Crystal & Symmetry & Theory & Magnetic moment [μB per formula unit] \\
\hline
CuHgSeBr & Pmma & r2SCAN+D4 & 0.00 \\